First-principles data

Formula, Space group, Theory, Result
Be2Si2PSb3, C2, r²SCAN-L, conventional cell volume 357.1 Å³; number of atoms in the cell 16; volume per atom 22.32 Å³
trigonal PbSi₄C₅, P3m1, PET-OMat-S (machine-learned potential), volume of the conventional unit cell 119.4 Å³; number of formula units Z 1